First-principles data

r2SCAN+rVV10 predicts that MnPtS4 (space group C2/m) (at 600 K) has a lattice contribution to the thermal conductivity parallel to a of 4.8 W/(m·K), a lattice contribution to the b-axis thermal conductivity of 32 W/(m·K) and a c-axis phonon thermal conductivity kph of 18 W/(m·K).

r2SCAN+rVV10 predicts that monoclinic CuYCaTe3 (space group #11) (T/K = 300) has a lattice contribution to the thermal conductivity parallel to a of 1.2 W/(m·K), a lattice contribution to the b-axis thermal conductivity of 1.8 W/(m·K) and a c-axis phonon thermal conductivity kph of 1.2 W/(m·K).

r²SCAN predicts that SrGe2O5 (space group Cmce) (at 300 K) has a phononic part of the thermal conductivity of 2.9 W/(m·K), a lattice contribution to thermal conductivity in the isotopically pure limit of 3.0 W/(m·K), a polycrystalline lattice thermal conductivity (100 nm grain size) of 2.5 W/(m·K), a lattice thermal diffusivity (D_lat) of 1.1 mm²/s, a CV per unit volume of 2.68 MJ/(m³ K) and a heat-capacity-weighted anharmonic linewidth-to-frequency ratio in percent of 2.6.

r²SCAN predicts that tetragonal palladous oxide (space group #131) (T/K = 600) has a lattice contribution to the thermal conductivity parallel to a of 37 W/(m·K), a lattice contribution to the b-axis thermal conductivity of 37 W/(m·K) and a c-axis phonon thermal conductivity kph of 36 W/(m·K).

r²SCAN gives monoclinic W2HoLiO8 (space group #13) (T/K = 300) a lattice contribution to the thermal conductivity parallel to a of 2.0 W/(m·K), a lattice contribution to the b-axis thermal conductivity of 1.0 W/(m·K) and a c-axis phonon thermal conductivity kph of 1.5 W/(m·K).

r2SCAN+rVV10 gives orthorhombic ZnErCsTe3 (space group #63) (T/K = 300) a lattice contribution to the thermal conductivity parallel to a of 1.9 W/(m·K), a lattice contribution to the b-axis thermal conductivity of 0.48 W/(m·K) and a c-axis phonon thermal conductivity kph of 1.2 W/(m·K).

r2SCAN+rVV10 gives rhombohedral PbTiO3 (lead(II) titanate) (space group #148) (T/K = 300) a phononic part of the thermal conductivity of 4.8 W/(m·K), a lattice contribution to thermal conductivity in the isotopically pure limit of 4.8 W/(m·K), a polycrystalline lattice thermal conductivity (100 nm grain size) of 3.3 W/(m·K), a lattice thermal diffusivity (D_lat) of 2.2 mm²/s, a CV per unit volume of 2.15 MJ/(m³ K) and a heat-capacity-weighted anharmonic linewidth-to-frequency ratio in percent of 3.7. Measurements on PbTiO3 (P4mm) find a thermal conductivity of 2 W/(m K) (single crystal).

r²SCAN gives orthorhombic BiLaO3 (space group #62) (T/K = 300) a phononic part of the thermal conductivity of 3.5 W/(m·K), a lattice contribution to thermal conductivity in the isotopically pure limit of 3.5 W/(m·K), a polycrystalline lattice thermal conductivity (100 nm grain size) of 2.7 W/(m·K), a lattice thermal diffusivity (D_lat) of 1.6 mm²/s, a CV per unit volume of 2.10 MJ/(m³ K) and a heat-capacity-weighted anharmonic linewidth-to-frequency ratio in percent of 2.7.

r²SCAN gives rhombohedral Al2CaAs2O7 (space group #155) (T/K = 600) a lattice contribution to the thermal conductivity parallel to a of 3.1 W/(m·K), a lattice contribution to the b-axis thermal conductivity of 3.1 W/(m·K) and a c-axis phonon thermal conductivity kph of 2.5 W/(m·K).

r2SCAN+rVV10 predicts that orthorhombic InScS3 (space group #36) (T/K = 300) has a phononic part of the thermal conductivity of 5.1 W/(m·K), a lattice contribution to thermal conductivity in the isotopically pure limit of 5.1 W/(m·K), a polycrystalline lattice thermal conductivity (100 nm grain size) of 3.0 W/(m·K), a lattice thermal diffusivity (D_lat) of 3.2 mm²/s, a CV per unit volume of 1.61 MJ/(m³ K) and a heat-capacity-weighted anharmonic linewidth-to-frequency ratio in percent of 1.8.

r2SCAN+rVV10 gives triclinic GaSe2 (space group #1) (T/K = 600) a lattice contribution to the thermal conductivity parallel to a of 2.9 W/(m·K), a lattice contribution to the b-axis thermal conductivity of 1.2 W/(m·K) and a c-axis phonon thermal conductivity kph of 1.5 W/(m·K).

r2SCAN+rVV10 predicts that orthorhombic SnTiS3 (space group #62) (T/K = 300) has a lattice contribution to the b-axis thermal conductivity of 2.8 W/(m·K).

r2SCAN+rVV10 predicts that tetragonal Al2SiTe (space group #122) (T/K = 300) has a phononic part of the thermal conductivity of 16 W/(m·K), a lattice contribution to thermal conductivity in the isotopically pure limit of 17 W/(m·K), a polycrystalline lattice thermal conductivity (100 nm grain size) of 6.0 W/(m·K), a lattice thermal diffusivity (D_lat) of 12 mm²/s, a CV per unit volume of 1.39 MJ/(m³ K) and a heat-capacity-weighted anharmonic linewidth-to-frequency ratio in percent of 0.68.

r²SCAN gives monoclinic Sc3Te2S2 (space group #12) (T/K = 300) (remark: metallic, and in good metals electrons carry most of the heat; the lattice part leaves out scattering by electrons, so may be too high) a lattice contribution to the thermal conductivity parallel to a of 5.4 W/(m·K), a lattice contribution to the b-axis thermal conductivity of 7.2 W/(m·K) and a c-axis phonon thermal conductivity kph of 5.2 W/(m·K).

r²SCAN gives scottyite (Cu2BaSi2O7) (T/K = 300) a lattice contribution to the thermal conductivity parallel to a of 2.6 W/(m·K), a lattice contribution to the b-axis thermal conductivity of 3.6 W/(m·K) and a c-axis phonon thermal conductivity kph of 4.2 W/(m·K).

r²SCAN gives orthorhombic GaLaOS2 (space group #57) (T/K = 600) a phononic part of the thermal conductivity of 1.4 W/(m·K), a lattice contribution to thermal conductivity in the isotopically pure limit of 1.4 W/(m·K), a polycrystalline lattice thermal conductivity (100 nm grain size) of 1.3 W/(m·K), a lattice thermal diffusivity (D_lat) of 0.67 mm²/s, a CV per unit volume of 2.14 MJ/(m³ K) and a heat-capacity-weighted anharmonic linewidth-to-frequency ratio in percent of 4.3.

r2SCAN+U predicts that triclinic V2Si4O11 (space group #2) (T/K = 300) has a phononic part of the thermal conductivity of 3.1 W/(m·K), a lattice contribution to thermal conductivity in the isotopically pure limit of 3.1 W/(m·K), a polycrystalline lattice thermal conductivity (100 nm grain size) of 2.4 W/(m·K), a lattice thermal diffusivity (D_lat) of 1.4 mm²/s, a CV per unit volume of 2.28 MJ/(m³ K) and a heat-capacity-weighted anharmonic linewidth-to-frequency ratio in percent of 2.5.

r2SCAN+rVV10 gives Cs2Ag2ThSe4 (space group C2/m) (at 300 K) a lattice contribution to the thermal conductivity parallel to a of 1.1 W/(m·K), a lattice contribution to the b-axis thermal conductivity of 1.4 W/(m·K) and a c-axis phonon thermal conductivity kph of 0.72 W/(m·K).

r2SCAN+rVV10 predicts that rhombohedral DyTlSe2 (space group #166) (T/K = 300) has a lattice contribution to the thermal conductivity parallel to a of 1.7 W/(m·K), a lattice contribution to the b-axis thermal conductivity of 1.7 W/(m·K) and a c-axis phonon thermal conductivity kph of 1.3 W/(m·K).

r²SCAN predicts that orthorhombic Sr2GeO4 (strontium orthogermanate) (space group #70) (T/K = 600) has a phononic part of the thermal conductivity of 2.6 W/(m·K), a lattice contribution to thermal conductivity in the isotopically pure limit of 2.6 W/(m·K), a polycrystalline lattice thermal conductivity (100 nm grain size) of 2.2 W/(m·K), a lattice thermal diffusivity (D_lat) of 1.1 mm²/s, a CV per unit volume of 2.42 MJ/(m³ K) and a heat-capacity-weighted anharmonic linewidth-to-frequency ratio in percent of 6.2.

r²SCAN gives VCr2Ga (space group Ama2) (at 300 K) (remark: metallic, and in good metals electrons carry most of the heat; the lattice part leaves out scattering by electrons, so may be too high) a phononic part of the thermal conductivity of 17 W/(m·K), a lattice contribution to thermal conductivity in the isotopically pure limit of 19 W/(m·K), a polycrystalline lattice thermal conductivity (100 nm grain size) of 13 W/(m·K), a lattice thermal diffusivity (D_lat) of 6.4 mm²/s, a CV per unit volume of 2.73 MJ/(m³ K) and a heat-capacity-weighted anharmonic linewidth-to-frequency ratio in percent of 0.27.

r2SCAN+rVV10 predicts that rhombohedral Pt3CoO8 (space group #166) (T/K = 600) has a phononic part of the thermal conductivity of 37 W/(m·K), a lattice contribution to thermal conductivity in the isotopically pure limit of 38 W/(m·K), a polycrystalline lattice thermal conductivity (100 nm grain size) of 20 W/(m·K), a lattice thermal diffusivity (D_lat) of 11 mm²/s, a CV per unit volume of 3.30 MJ/(m³ K) and a heat-capacity-weighted anharmonic linewidth-to-frequency ratio in percent of 0.64.

r2SCAN+U gives orthorhombic Fe3MnO5 (space group #63) (T/K = 600) a phononic part of the thermal conductivity of 2.8 W/(m·K), a lattice contribution to thermal conductivity in the isotopically pure limit of 2.8 W/(m·K), a polycrystalline lattice thermal conductivity (100 nm grain size) of 2.6 W/(m·K), a lattice thermal diffusivity (D_lat) of 0.73 mm²/s, a CV per unit volume of 3.82 MJ/(m³ K) and a heat-capacity-weighted anharmonic linewidth-to-frequency ratio in percent of 7.5.

r²SCAN predicts that hexagonal Al23V4 (space group #194) (T/K = 600) (remark: metallic, and in good metals electrons carry most of the heat; the lattice part leaves out scattering by electrons, so may be too high) has a phononic part of the thermal conductivity of 2.2 W/(m·K), a lattice contribution to thermal conductivity in the isotopically pure limit of 2.2 W/(m·K), a polycrystalline lattice thermal conductivity (100 nm grain size) of 1.9 W/(m·K), a lattice thermal diffusivity (D_lat) of 0.85 mm²/s, a CV per unit volume of 2.54 MJ/(m³ K) and a heat-capacity-weighted anharmonic linewidth-to-frequency ratio in percent of 2.8.

r²SCAN gives MgVO(AsO4) (space group P212121) (at 300 K) a lattice contribution to the thermal conductivity parallel to a of 1.4 W/(m·K), a lattice contribution to the b-axis thermal conductivity of 1.5 W/(m·K) and a c-axis phonon thermal conductivity kph of 1.9 W/(m·K).

r2SCAN+rVV10 predicts that hexagonal W3VSe8 (space group #187) (T/K = 600) has a lattice contribution to the thermal conductivity parallel to a of 24 W/(m·K), a lattice contribution to the b-axis thermal conductivity of 24 W/(m·K) and a c-axis phonon thermal conductivity kph of 0.47 W/(m·K).

r²SCAN gives monoclinic LaSr2SbO6 (space group #14) (T/K = 600) a phononic part of the thermal conductivity of 1.4 W/(m·K), a lattice contribution to thermal conductivity in the isotopically pure limit of 1.4 W/(m·K), a polycrystalline lattice thermal conductivity (100 nm grain size) of 1.3 W/(m·K), a lattice thermal diffusivity (D_lat) of 0.54 mm²/s, a CV per unit volume of 2.60 MJ/(m³ K) and a heat-capacity-weighted anharmonic linewidth-to-frequency ratio in percent of 7.5.

r2SCAN+rVV10 gives CsYZnSe3 (space group Cmcm) (at 600 K) a phononic part of the thermal conductivity of 0.83 W/(m·K), a lattice contribution to thermal conductivity in the isotopically pure limit of 0.84 W/(m·K), a polycrystalline lattice thermal conductivity (100 nm grain size) of 0.73 W/(m·K), a lattice thermal diffusivity (D_lat) of 0.60 mm²/s, a CV per unit volume of 1.39 MJ/(m³ K) and a heat-capacity-weighted anharmonic linewidth-to-frequency ratio in percent of 4.6.

r²SCAN predicts that Ba2ScO3F (space group I4mm) (at 300 K) has a phononic part of the thermal conductivity of 3.9 W/(m·K), a lattice contribution to thermal conductivity in the isotopically pure limit of 3.9 W/(m·K), a polycrystalline lattice thermal conductivity (100 nm grain size) of 2.8 W/(m·K), a lattice thermal diffusivity (D_lat) of 1.8 mm²/s, a CV per unit volume of 2.16 MJ/(m³ K) and a heat-capacity-weighted anharmonic linewidth-to-frequency ratio in percent of 3.3.

r²SCAN gives rhombohedral AgBa3SbO6 (space group #167) (T/K = 300) a phononic part of the thermal conductivity of 1.9 W/(m·K), a lattice contribution to thermal conductivity in the isotopically pure limit of 1.9 W/(m·K), a polycrystalline lattice thermal conductivity (100 nm grain size) of 1.5 W/(m·K), a lattice thermal diffusivity (D_lat) of 0.90 mm²/s, a CV per unit volume of 2.11 MJ/(m³ K) and a heat-capacity-weighted anharmonic linewidth-to-frequency ratio in percent of 3.5.

r²SCAN gives rhombohedral RuCa3LiO6 (space group #167) (T/K = 300) a phononic part of the thermal conductivity of 3.3 W/(m·K), a lattice contribution to thermal conductivity in the isotopically pure limit of 3.3 W/(m·K), a polycrystalline lattice thermal conductivity (100 nm grain size) of 2.7 W/(m·K), a lattice thermal diffusivity (D_lat) of 1.2 mm²/s, a CV per unit volume of 2.79 MJ/(m³ K) and a heat-capacity-weighted anharmonic linewidth-to-frequency ratio in percent of 4.3.

r²SCAN predicts that orthorhombic HfCr3Cu2S8 (space group #53) (T/K = 600) (remark: metallic, and in good metals electrons carry most of the heat; the lattice part leaves out scattering by electrons, so may be too high) has a lattice contribution to the thermal conductivity parallel to a of 3.9 W/(m·K), a lattice contribution to the b-axis thermal conductivity of 3.3 W/(m·K) and a c-axis phonon thermal conductivity kph of 3.8 W/(m·K).